Computed values

compound & space group & method & result \\
\hline
Ge$_2$Sc$_2$SeTe$_4$ & Cm & PET-OMat-S (machine-learned potential) & volume of the unit cell (Z = 2) 514.8 Å³ \\
BaAg2AlTe4 & I-42m & HSE06 hybrid DFT & cell volume V 511.7 Å³; number of atoms in the cell 16 \\
Y$_2$Ti$_2$O$_5$S$_2$ & I4/mmm & r2SCAN meta-GGA & unit cell volume (22 atoms) 327.4 Å³ \\
LiFe(SeO$_4$)Cl & P2$_1$/m & r²SCAN+U & volume of the unit cell (Z = 2) 228.8 Å³ \\
zircon-type YAsO4 & I41/amd & DFT-LDA & volume of the unit cell 303.4 Å³; number of atoms in the cell 24; volume per atom 12.64 Å³ \\
SbVS4 & C2/m & rVV10 & volume of the unit cell (12 atoms) 256.3 Å³ \\
Cu3AgGe2S6 & P1 & r2SCAN meta-GGA & volume of the unit cell (Z = 1) 230.7 Å³; volume per atom 19.22 Å³ \\
PO$_2$ & Pnma & r²SCAN+rVV10 & cell volume 286.8 Å³; number of formula units Z 8 \\
ZrWGe & P4/nmm & PET-OMat-S (machine-learned potential) & volume of the conventional unit cell (6 atoms) 107.8 Å³ \\
Sc$_4$ZrZn & P4/mmm & r2SCAN meta-GGA & cell volume V (Z = 1) 135.8 Å³ \\
Ir$_2$VO$_7$ & Cc & r²SCAN+rVV10 & volume of the conventional unit cell 415.2 Å³; number of atoms in the cell 40 \\
PdRh$_2$ & Immm & DFT-LDA & unit-cell volume 81.36 Å³; number of formula units Z 2; volume per atom 13.56 Å³ \\
BiInSn$_6$Te$_8$ & P4/mmm & r2SCAN meta-GGA & cell volume V 520.3 Å³; number of atoms in the cell 16 \\
V$_5$Al & Cmmm & DFT-LDA & unit cell volume 154.3 Å³; number of atoms in the cell 12 \\
C11H15N3O3 & P21 & r²SCAN+rVV10 & cell volume V 550.4 Å³; number of atoms in the cell 64 \\
Cs$_3$Al$_4$Rh$_2$F$_{21}$ & C222$_1$ & r²SCAN+rVV10 & conventional cell volume (Z = 4) 1736 Å³; volume per atom 14.47 Å³ \\
ordered Sn$_{0.25}$Ge$_{0.625}$Si$_{0.125}$ & R3m & GFN1-xTB (tight binding) & conventional cell volume (hexagonal axes, 24 atoms) 623.1 Å³; volume per atom 25.96 Å³ \\
CaYRu$_2$O$_6$ & Amm2 & r2SCAN meta-GGA & cell volume (20 atoms) 222.8 Å³ \\
Cd6S2Se3Te & P3m1 & Stillinger-Weber (force field) & volume of the conventional unit cell 331.7 Å³; number of atoms in the cell 12 \\
AuAg & R$\bar{3}$m & DFT-LDA & unit-cell volume (hexagonal axes, 6 atoms) 98.26 Å³ \\
Rb2AuI & R-3m & SG4 & unit cell volume (hexagonal axes, 12 atoms) 554.6 Å³ \\
Cs$_2$Tl$_5$Br$_7$ & R$\bar{3}$m & r²SCAN+rVV10 & cell volume (hexagonal axes) 1395 Å³; number of formula units Z 3 \\
AlN & - & HSE06 hybrid DFT & unit cell volume 41.48 Å³; number of formula units Z 2 \\
Pt$_4$Au$_5$ & I4/mmm & DFT (PBEsol) & unit-cell volume 289.5 Å³; number of atoms in the cell 18; volume per atom 16.08 Å³ \\